First-principles data

Mn4AuGaC2 [P-6m2]
functional: DFT (r2SCAN)
mean net atomic charge of Mn from Bader analysis: 0.93 e
mean net atomic charge of Au from Bader analysis: -0.64 e
mean net atomic charge of Ga from Bader analysis: -0.31 e
mean net atomic charge of C from Bader analysis: -1.39 e